DFT results

According to r2SCAN+rVV10 with HSE06 band edges, a BaZrO3(110) (Pm-3m)/Ba2BiSbO6(11-20) (R-3) junction has a valence band offset ΔE_v (positive if lower in Ba2BiSbO6) of -1.57 eV and a conduction band offset ΔE_c (positive if lower in Ba2BiSbO6) of 0.408 eV.
According to r2SCAN+rVV10, C1 La3 Se2 in C2/c, no. 15 has a main component V_zz of the EFG tensor at C of 1.18 ×10²¹ V/m², a C-site field-gradient asymmetry parameter of 0.30, a main component V_zz of the EFG tensor at Se of 1.53 ×10²¹ V/m² and a Se-site field-gradient asymmetry parameter of 0.89.
At the r2SCAN+D3(BJ)-ATM level, Ba2 La1 O6 Sb1 in C2/m, no. 12 shows a minimum optical phonon frequency ω_min at the Γ point (imaginary modes negative) of 42.56 cm⁻¹, an average ε_∞ of 4.015 and an orientationally averaged refractive index in the long-wavelength limit of 2.004.
At the hybrid DFT (HSE06) level, Ge1 In2 Sr1 in P21/m, no. 11 shows a theoretical energy gap of 0.00 eV.
At the r2SCAN+rVV10 level, Bi3 Cs3 S8 Sn1 in R-3m, no. 166 shows a conduction-band density-of-states effective mass of 0.52 m0, an effective conduction band density of states (300 K) of 9.3e+18 cm⁻³, an energy offset of the second conduction band from the first of 0.60 eV, an effective mass of holes of 1.6 m0, a hole density-of-states effective mass of 4.1 m0 and a valence-band effective DOS at 300 K of 2.1e+20 cm⁻³.
According to DFT (r2SCAN), La2Sc in C2/m has a Sc–Sc nearest-neighbor distance of 3.19 Å and a distance between the nearest lanthanum and scandium atoms of 3.45 Å.
At the r2SCAN+rVV10 level, the B-terminated W2B(001)/Zn(0001) interface shows an interfacial cleavage energy of 2.09 J m-2, an interfacial work of adhesion (bounded above by 2γ of the metal) of 1.15 J m-2, an equilibrium wetting angle θ_eq of 0 deg and an equilibrium interface separation d_eq of 1.59 Å.
According to r2SCAN+U, the Ba 3d5/2 core level of Ba1 K2 Mn1 O8 V2 in P-3m1, no. 164 has a BE relative to the VBM of 778.09 eV.
According to r2SCAN+rVV10, S1 Sb2 Te2 in R-3m, no. 166 has a √⟨u²⟩ per Cartesian component for Sb at 298 K of 0.124 Å, a √⟨u²⟩ per Cartesian component for Te at 298 K of 0.112 Å and a √⟨u²⟩ per Cartesian component for S at 298 K of 0.135 Å.
According to DFT (r2SCAN), Au1 In1 S2 in P63/mmc, no. 194 has a hydrostatic bulk modulus of 58.8 GPa.
According to DFT (r2SCAN), Hf1 N4 Nb1 Zr2 in P2/m, no. 10 has a main component V_zz of the EFG tensor at Hf of 2.06 ×10²¹ V/m², a Hf-site field-gradient asymmetry parameter of 0.40, a modulus of the hafnium nuclear quadrupole coupling e²Qq/h of 168 MHz, a highest nuclear quadrupole resonance frequency of hafnium of 35.4 MHz, a main component V_zz of the EFG tensor at Nb of -1.02 ×10²¹ V/m² and a Nb-site field-gradient asymmetry parameter of 0.90.
At the DFT (r2SCAN) level, Nd10Au3As8O10 in I4/m shows a 5d orbital population per Nd atom (occupied states) of 1.4, a normalized first moment of the occupied Nd 5d projected density of states about E_F of -4.53 eV, a 5d orbital population per Au atom (occupied states) of 9.5, a normalized first moment of the occupied Au 5d projected density of states about E_F of -5.37 eV, a 4s orbital population per As atom (occupied states) of 1.7 and a normalized first moment of the occupied As 4s projected density of states about E_F of -11.00 eV.
At the DFT (r2SCAN) level, Co8 Si1 in I4/mmm, no. 139 shows a calculated density of 8.50 g/cm³, a cohesion energy of 4.75 eV atom⁻¹ and an electronic density of states at the Fermi level N(E_F) of 0.61 per eV per atom.
According to r2SCAN+rVV10, Br6 Ce1 Cs1 Na1 in P-31c, no. 163 has a formation energy per atom of -1.83 eV atom⁻¹.
According to r2SCAN+rVV10, As4 Ba3 Ca3 P2 in P-62m, no. 189 has a main component V_zz of the EFG tensor at P of 13.5 ×10²¹ V/m² and a P-site field-gradient asymmetry parameter of 0.00.
According to r2SCAN+rVV10 with HSE06 band edges, a MoSe2(0001) (P63/mmc)/RbF(100) (Fm-3m) junction has a valence band offset ΔE_v (positive if lower in RbF) of 2.54 eV and a conduction band offset ΔE_c (positive if lower in RbF) of -3.80 eV.
According to r2SCAN+rVV10, Li1 Pa1 Se3 in C2/c, no. 15 has a formation energy per atom of -1.47 eV atom⁻¹.
At the r2SCAN+U+rVV10 level, Fe2 I8 Rb3 in P1, no. 1 shows a total magnetic moment per atom of 0.00 μ_B/atom.
According to r2SCAN+rVV10, Ge1 N1 O2 in P2/m, no. 10 has a formation energy per atom of -1.29 eV atom⁻¹.
According to r2SCAN with HSE06 band edges, F on O's site in In3AlO6 in R-3 (site 18f at 0.02 0.2 0.4, in the growth that favours it most) (remark: further charges may be stable) has a ΔH_f (E_F = E_VBM + E_g/2) of -1.11 eV.
According to r2SCAN+rVV10, melt-quenched amorphous Si–B–O–N (33.1 at.% Si, 3.3 at.% B, 48.3 at.% O and 15.3 at.% N) (remark: a learned potential made the glass) has a mass density (ρ) of 2.402 g/cm³, an elastic modulus of 90.322 GPa, an average cation coordination number of 3.873, a mean bond length ⟨d⟩ of 1.641 Å and a formation energy of -2.367 eV atom⁻¹.
According to vdW-DF2, Al1 F6 Ir1 in R-3, no. 148 has a VRH shear modulus G of 39.37 GPa, an aggregate Young's modulus Y (VRH) of 95.10 GPa, a single-crystal elastic constant C11 of 97.55 GPa, a single-crystal elastic constant C12 of 7.62 GPa and a single-crystal elastic constant C13 of 46.25 GPa.
According to r2SCAN with HSE06 band edges, the point defect V_{Ti} in ordered Hf0.5Ti0.5O2 in P2/c, no. 13 (at the allowed chemical potentials that minimize its formation energy) has a ΔE_f(q = +4) with the Fermi energy at the VBM of 1.65 eV, a ΔE_f(q = +3) with the Fermi energy at the VBM of 2.64 eV, a ΔE_f(q = +1) with the Fermi energy at the VBM of 4.37 eV, a ΔE_f(q = 0) with the Fermi energy at the VBM of 5.66 eV, a ΔE_f(q = -1) with the Fermi energy at the VBM of 8.02 eV and a ΔE_f(q = -2) with the Fermi energy at the VBM of 10.10 eV.
According to DFT-PBEsol, TiZrGe in I4/mmm has a minimum optical phonon frequency ω_min at the Γ point (imaginary modes negative) of 105.0 cm⁻¹.